Computed values

Task: estimate the rVV10 result for Sn2BiNbO6 (R3).
Answer: formation energy per atom -1.8 eV per atom

Task: estimate the r2SCAN+rVV10 result for La2ONAt (C2/m).
Answer: formation energy per atom -2.4 eV per atom

Q: What does DFT (r2SCAN) give for Ho6CoBi2 (P-62m)?
A: The formation energy per atom is -0.5 eV per atom.

Q: What does DFT (r2SCAN) give for Sr2PdCu4Sb3 (P-4m2)?
A: The formation energy per atom is -0.5 eV per atom.

Task: estimate the DFT (r2SCAN) result for Ac3CrN5 (I4/mcm).
Answer: formation energy per atom -1.3 eV per atom

Q: What does LAK give for rock-salt InTe?
A: The formation energy per atom is -0.4 eV per atom.
Experiment gives InTe (I4/mcm) a formation enthalpy of -17.2 kcal/mol (298 K).

Task: estimate the r2SCAN+rVV10 result for CsNaMoS4 (P2_1/m).
Answer: formation energy per atom -1.1 eV per atom

Q: What does DFT (r2SCAN) give for Cu2ZnGeSe3Te (Amm2)?
A: The formation energy per atom is -0.4 eV per atom.

Q: What does r2SCAN+rVV10 give for In2SnSe (I-42d)?
A: The formation energy per atom is -0.3 eV per atom.

Q: What does r2SCAN+rVV10 give for CuPdTe3 (P2_1/m)?
A: The formation energy per atom is -0.1 eV per atom.

Task: estimate the DFT (r2SCAN) result for Rb3Mg2CdF9 (P-3m1).
Answer: formation energy per atom -3.3 eV per atom

Q: What does DFT (r2SCAN) give for SrMgAl2 (Cmcm)?
A: The formation energy per atom is -0.2 eV per atom.

Task: estimate the DFT (r2SCAN) result for Cu3ZrO5 (P2_1/c).
Answer: formation energy per atom -1.7 eV per atom

Task: estimate the r2SCAN+U+rVV10 result for V3SI7 (Cm).
Answer: formation energy per atom -0.6 eV per atom

Q: What does r2SCAN+rVV10 give for BaLa2Ga3Al2 (R-3m)?
A: The formation energy per atom is -0.6 eV per atom.

Task: estimate the DFT (r2SCAN) result for ScHf3N2 (P-3m1).
Answer: formation energy per atom -1.4 eV per atom

Task: estimate the DFT (r2SCAN) result for FeCoAs (F-43m).
Answer: formation energy per atom -0.1 eV per atom

Q: What does r2SCAN+rVV10 give for Sr8ON4 (F-43m)?
A: The formation energy per atom is -1.0 eV per atom.

Q: What does DFT (r2SCAN) give for ZrPdAl2 (Cmcm)?
A: The formation energy per atom is -0.8 eV per atom.

Q: What does DFT (r2SCAN) give for TaW3 (Cm)?
A: The formation energy per atom is -0.1 eV per atom.

Task: estimate the r2SCAN+rVV10 result for Cs3TlO3 (C2/m).
Answer: formation energy per atom -1.3 eV per atom

Q: What does optB86b-vdW give for TiNb2Si2 (P4/mbm) (remark: doubtful: it includes the strain energy of another functional's geometry)?
A: The formation energy per atom is -0.8 eV per atom.

Task: estimate the DFT (r2SCAN) result for Sc4PtCu2Zn (R-3m).
Answer: formation energy per atom -0.6 eV per atom

Q: What does DFT (r2SCAN) give for Nd5Ge3O (P6_3/mcm)?
A: The formation energy per atom is -1.4 eV per atom.

Task: estimate the DFT (r2SCAN) result for Pd4Au3Zn (I4/mmm).
Answer: formation energy per atom -0.2 eV per atom

Task: estimate the DFT (r2SCAN) result for TiTa3Cr8 (R3m).
Answer: formation energy per atom 0.1 eV per atom

Task: estimate the DFT (r2SCAN) result for HfTiCoIn (P4mm) (remark: doubtful: it includes the strain energy of another functional's geometry).
Answer: formation energy per atom -0.3 eV per atom

Q: What does r2SCAN+rVV10 give for C4H9PO4Se (Pc)?
A: The formation energy per atom is -0.5 eV per atom.

Q: What does PET-MAD (a learned potential that was trained on r2SCAN), at its own relaxed structure and not DFT's give for MgCu2-type ScAl2?
A: The formation energy per atom is -0.5 eV per atom.
In experiments on it, the formation enthalpy is -141.6 kJ/mol (reaction calorimetry).

Q: What does r2SCAN+rVV10 give for CrV2Se4S2 (P3m1)?
A: The formation energy per atom is -0.8 eV per atom.

Task: estimate the vdW-DF2 result for LaNdNi4Ge2Sb2 (Imma) (remark: doubtful: it includes the strain energy of another functional's geometry).
Answer: formation energy per atom -0.4 eV per atom

Task: estimate the DFT (r2SCAN) result for RbEuPO4 (Pnma).
Answer: formation energy per atom -2.8 eV per atom